formula; symmetry; functional; net moment per formula unit [μB]
TlBiO2 (thallium bismuth oxide); P4mm; rev-vdW-DF2; 0.00
TaMnP (tantalum manganese phosphide); Pnma; r²SCAN; 0.00
ZnHfMoO6; P-1; r²SCAN; 0.00
intermetallic VGaCo2; P4/mmm; HSE06; 2.27
Hf7Ge3O20; C2/c; r²SCAN; 0.00
intermetallic Ni5Ag3; Cmmm; PBEsol; 2.07
Na2(NO2)(NO3); P1; r²SCAN; 0.00
NbIr3Au2; P-3m1; r²SCAN; 0.00